Simulation summary

* CaV2O6 [Fm-3m]: SevenNet-0 (machine-learned potential) volume of the conventional unit cell 424.9 Å³, number of formula units Z 4, volume per atom 11.80 Å³
* MgBi2ZrO6 [R-3]: MACE-MPA-0 (machine-learned potential) volume of the conventional unit cell (hexagonal axes) 428.4 Å³, number of atoms in the cell 30, volume per atom 14.28 Å³
* In2AlSb2As [Imm2]: PET-OMat-S (machine-learned potential) volume of the conventional unit cell (12 atoms) 380.6 Å³, volume per atom 31.72 Å³
* KAlSi3O8 [P3]: r²SCAN volume of the conventional unit cell 189.0 Å³, number of formula units Z 1
* LiSrFe4P4 [P4/mmm]: PBEsol volume of the conventional unit cell (10 atoms) 140.9 Å³
* CuMgMnPtSe4 [P-1]: r²SCAN+rVV10 volume of the conventional unit cell 315.5 Å³, number of formula units Z 2
* Tl2Cu3(SeO3)6 [P-1]: r²SCAN+U volume of the conventional unit cell (29 atoms) 419.0 Å³
* K3AlSb2O6 [P-3m1]: r²SCAN volume of the conventional unit cell 193.7 Å³, number of formula units Z 1
* Ba3MgN [Pm-3m]: PBEsol volume of the conventional unit cell (5 atoms) 173.3 Å³
* SrMg2Pd [R3m]: PBEsol volume of the conventional unit cell (hexagonal axes, 12 atoms) 314.2 Å³
* BeGa2Te2 [Ibam]: r²SCAN+rVV10 volume of the conventional unit cell 519.8 Å³, number of atoms in the cell 20, volume per atom 25.99 Å³
* LaAu2ZnSi2 [P-3m1]: HSE06 volume of the conventional unit cell (Z = 1) 114.8 Å³
* YAu3 [Pmmn]: B3LYP volume of the conventional unit cell (8 atoms) 169.8 Å³
* PdCuGa2 [Fm-3m]: PBEsol volume of the conventional unit cell (Z = 4) 221.6 Å³
* Bi2Sn3Se3 [Pm-3m]: r²SCAN+rVV10 volume of the conventional unit cell 225.8 Å³, number of atoms in the cell 8
* Rh2CoAl4 [P4/mmm]: WC volume of the conventional unit cell (Z = 1) 99.70 Å³, volume per atom 14.24 Å³
* Rb3BiS4 [R3c]: r²SCAN volume of the conventional unit cell (hexagonal axes) 1608 Å³, number of atoms in the cell 48
* In2B2AsSb3 [P-4m2]: HSEsol volume of the conventional unit cell (Z = 1) 188.4 Å³
* AcGaGe [P3m1]: r²SCAN volume of the conventional unit cell 77.58 Å³, number of formula units Z 1, volume per atom 25.86 Å³
* MnCoPdNi [Pmm2]: MACE-MPA-0 (machine-learned potential) volume of the conventional unit cell (4 atoms) 51.64 Å³, volume per atom 12.91 Å³
* LaTa3O9 [C2/m]: PBEsol volume of the conventional unit cell (Z = 4) 730.3 Å³, volume per atom 14.04 Å³
* K2Sb2Ni2O7 [P-3m1]: PBE+U volume of the conventional unit cell 242.8 Å³, number of formula units Z 1
* Ta12FeOsRu2 [Cm]: HSE06 volume of the conventional unit cell (32 atoms) 529.6 Å³, volume per atom 16.55 Å³
* HfSiC2 [Pmc21]: vdW-DF3-opt2 volume of the conventional unit cell (Z = 2) 101.9 Å³
* CSiO4 [F-43m]: PBEsol volume of the conventional unit cell (24 atoms) 319.2 Å³
* Sr4SeTeS2 [Cmmm]: HSE06 volume of the conventional unit cell (16 atoms) 494.4 Å³, volume per atom 30.90 Å³
* rock-salt ZnO [Fm-3m]: PET-MAD-S 1.6+D3(BJ) (machine-learned potential) volume of the conventional unit cell (Z = 4) 76.54 Å³
* zinc-blende SiSn: GFN1-xTB (tight binding) volume of the conventional unit cell 219.7 Å³, number of formula units Z 4
* Hf4Si2GeZn [P-6m2]: optB88-vdW volume of the conventional unit cell (Z = 1) 160.2 Å³
* PbCdSe2 [P-6m2]: rev-vdW-DF2 volume of the conventional unit cell (Z = 2) 278.9 Å³
* Y3Mg2AlSi2O12 garnet [I41/acd]: r²SCAN volume of the conventional unit cell 1770 Å³, number of atoms in the cell 160
* Er3Co11B4 [P6/mmm]: PBE volume of the conventional unit cell (18 atoms) 210.4 Å³